First-principles data

compound & symmetry & system & method & result \\
\hline
Sc$_6$CuSe$_2$ & P$\bar{6}$2m, hexagonal & - & r2SCAN meta-GGA & unscreened intraband plasma energy 2.39 eV; smallest principal value of unscreened ħω_p 1.34 eV; lowest plasmon energy 10.14 eV; LSPR quality factor −ε′/ε″ (λ = 633 nm) 0.05; solar absorptance α$_s$ (opaque) 48 %; T$_{lum}$ (film thickness 10 nm) 32 % \\
CaY(BO$_3$)$_2$ & R$\bar{3}$, rhombohedral & - & r2SCAN meta-GGA & shear modulus 40.0 GPa; elastic modulus (E) 106 GPa; lateral contraction ratio ν 0.33; ρ 3.33 g/cm3; bulk modulus B 97.8 GPa; universal anisotropy factor A$_U$ 1.4 \\
MgAg$_2$SiSe$_4$ & I$\bar{4}$2m, tetragonal & -3% uniaxial deformation along [001] & PET-MAD-S 1.6 (machine-learned potential) & minimum optical phonon frequency ω$_{min}$ at the Γ point (imaginary modes negative) 41.34 cm^-1 \\
C6H6BrClKNO3S & P21/c & - & r2SCAN+rVV10 & 3p orbital population per K atom (occupied states) 6.0; potassium 3p band centre (filled states only, valence band top at zero) -11.60 eV; 2p orbital population per C atom (occupied states) 2.8; carbon 2p band centre (filled states only, valence band top at zero) -4.83 eV; 2p orbital population per O atom (occupied states) 4.9; oxygen 2p band centre (filled states only, valence band top at zero) -3.56 eV \\
TiCoIrGe & I$\bar{4}$m2, tetragonal & - & r2SCAN meta-GGA & plasma frequency ω$_p$ 2.44 eV; RMS Fermi velocity 4.70 ×10⁵ m/s; λ × ρ$_0$ 41.4 ×10⁻¹⁶ Ω m²; lowest plasma frequency ω$_p$ 1.64 eV; maximum plasma energy ħω_p 3.53 eV; ρλ product along the best axis 20.7 ×10⁻¹⁶ Ω m² \\
Y$_3$FeC$_4$ & Immm, orthorhombic & double counting: fixed, bands: pbesol, kelvin: 600 & PBEsol+DMFT at 600 K with a fixed double counting, paramagnetic & DMFT gap in the paramagnetic phase 0.0 eV; m*/m$_{DFT}$ from DMFT 1.48; DMFT-calculated electronic heat capacity coefficient per f.u. 13.7 mJ/(mol K²); maximum persistent local moment μ$_{loc}$ (one Cartesian component, paramagnetic DMFT) 0.74 Bohr magnetons; maximum root-mean-square z component of the instantaneous local moment in DMFT 1.93 Bohr magnetons \\
Ba3Rh2In3 & Cmcm & - & r2SCAN meta-GGA & principal EFG component V$_{zz}$ at the Rh site -3.76 ×10²¹ V/m²; electric field gradient asymmetry η at the rhodium nucleus 0.22 \\
Zr5NiSb3 & P63/mcm & - & r2SCAN meta-GGA & (s$_{11}$ + s$_{12}$) at T = 0 K 3.63 1/TPa; elastic compliance S$_{13}$ at 0 K -1.00 1/TPa; elastic compliance S$_{33}$ at 0 K 4.99 1/TPa \\
LaNiCu$_{11}$ & C2/m, monoclinic & - & r2SCAN meta-GGA & absolute value of the nuclear quadrupole coupling constant of nickel 16.4 MHz; highest Ni NQR frequency 8.46 MHz \\
LiMgPd4Sn2 & R-3m & - & r2SCAN meta-GGA & imaginary part of the interband dielectric function at 0.5 eV 24; imaginary part of the interband dielectric function at 0.75 eV 6.3; imaginary part of the interband dielectric function at 1 eV 2.7; imaginary part of the interband dielectric function at 1.25 eV 1.4; imaginary part of the interband dielectric function at 1.5 eV 0.99; imaginary part of the interband dielectric function at 2 eV 2.4 \\
CsTe$_2$F$_9$ & P$\bar{1}$, triclinic & - & r2SCAN+rVV10 & average QTAIM charge of Cs 0.96 e; average QTAIM charge of Te 2.79 e; average QTAIM charge of F -0.73 e \\
GaAl3O6 & R-3 & Ga vacancy & HSE06 hybrid DFT & (-2/-3) thermodynamic transition level above the valence band edge 2.27 eV; (-2/-3) thermodynamic transition level below the conduction band edge 4.61 eV \\